First-principles data

formula  space group  case  method  rise of the phonon-limited resistivity with temperature at 300 K in r2SCAN, with any correction for spin-orbit coupling [% per K]
Mg4Ta2WAu5  P4/mmm, #123  spin-orbit: if heavy  Ziman's formula (on r²SCAN's electron-phonon coupling, with PBEsol's spin-orbit correction)  0.345